amorphous 75.2Al₂O₃–15.2La₂O₃–9.5TiO₂ (mol%) was studied in r2SCAN+rVV10 (remark: a learned potential made the glass), where its harmonic heat capacity at 500 K equals 0.763 J/(g K) and its harmonic heat capacity at 600 K equals 0.799 J/(g K).
Within r2SCAN+U+rVV10, Ag2CoO2 [R-3m] is found to have a ΔE_f of -0.69 eV atom⁻¹.
Mg3 Zn2 (100) [Immm] (8.8 Å thin film) was studied in DFT-HSE06, where its calculated E_g equals 0.00 eV.
Ca1 Se3 Sn2 [Immm] (sheared by +0.75% between the [001] and [010] axes) was studied in DFT (LDA), where its softest optical mode frequency at q = 0 (negative if unstable) equals 53.79 cm⁻¹.